When B2Al2NAs3 (space group C2) is calculated with DFT (r2SCAN), the unit cell volume (Z = 2) is 236.6 Å³.

We ran DFT (r2SCAN) on half-Heusler copper manganese antimonide and found that its cell volume V is 225.4 Å³ and its number of atoms in the cell is 12.

When Bi₂In₂Cd₃Mg (space group No. 69) is calculated with hybrid DFT (HSE06), the unit cell volume (32 atoms) is 834.8 Å³ and the volume per atom is 26.09 Å³.

We ran r2SCAN+U on PtNi₂O₄ (space group No. 74) and found that its unit cell volume is 307.4 Å³, its number of formula units Z is 4 and its volume per atom is 10.98 Å³.

We ran r2SCAN+U+rVV10 on CuCr₂O₇ (copper dichromate) (space group No. 4) and found that its volume of the unit cell (Z = 2) is 286.8 Å³.

We ran DFT (PBEsol) on HfZrC2 (space group P4/mmm) and found that its volume of the conventional unit cell is 49.88 Å³ and its number of formula units Z is 1.

When MoSi (space group P-6m2) is calculated with DFT (r2SCAN), the unit-cell volume (Z = 1) is 29.56 Å³.

When Pb₅S₂SeTe₂ (space group No. 107) is calculated with TM, the cell volume (20 atoms) is 601.8 Å³ and the volume per atom is 30.09 Å³.